crystal, symmetry, method, remark, largest atomic moment [μB], magnetisation [T], lead of parallel spins over the best other order [meV per magnetic atom]
Na3TiF8, Cmcm, r²SCAN, the magnetic order is undecided, 0.48, 0.00, 0.0